Task: estimate the DFT (r2SCAN) result for Sc4AuGaO (space group Cmcm).
Answer: unit cell volume 515.2 Å³, number of formula units Z 4 and volume per atom 18.40 Å³

Task: estimate the PET-OMAD-S+D3(BJ) (machine-learned potential) result for Sn4ZrS4Se6 (space group P3m1).
Answer: unit cell volume 337.6 Å³ and number of atoms in the cell 15

Task: estimate the PET-MAD-S 1.6 (machine-learned potential) result for LaB2C2 (space group I4/mcm).
Answer: unit cell volume 232.5 Å³, number of formula units Z 4 and volume per atom 11.63 Å³

Q: What does optB88-vdW give for Rb2TlRhF6 (space group Fm-3m)?
A: The unit cell volume is 759.6 Å³ and the number of formula units Z is 4.

Task: estimate the MS0 result for TiRuRhAl (space group F-43m).
Answer: unit cell volume (16 atoms) 220.6 Å³

Task: estimate the RPBE result for Mg2AlIn3S8 (space group R-3m).
Answer: unit cell volume (hexagonal axes) 966.1 Å³ and number of atoms in the cell 42

Task: estimate the DFT-PBEsol result for hcp titanium.
Answer: unit cell volume 33.37 Å³, number of atoms in the cell 2 and volume per atom 16.69 Å³

Q: What does DFT (LDA) give for CuAl2Se3I (space group Cm)?
A: The unit cell volume is 338.0 Å³, the number of atoms in the cell is 14 and the volume per atom is 24.14 Å³.

Task: estimate the hybrid DFT (HSE06) result for ScAlBr6 (space group Fm-3m).
Answer: unit cell volume (32 atoms) 1081 Å³ and volume per atom 33.79 Å³

Task: estimate the DFT (r2SCAN) result for Hg2Cd3Se4Te (space group Imm2).
Answer: unit cell volume 607.6 Å³ and number of formula units Z 2

Q: What does DFT (r2SCAN) give for Cs2InCrI2Cl4 (space group I4/mmm)?
A: The unit cell volume is 702.2 Å³, the number of formula units Z is 2 and the volume per atom is 35.11 Å³.

Task: estimate the DFT (r2SCAN) result for Hf5Ti2Sn2N6 (space group P-3m1).
Answer: unit cell volume 199.9 Å³, number of formula units Z 1 and volume per atom 13.33 Å³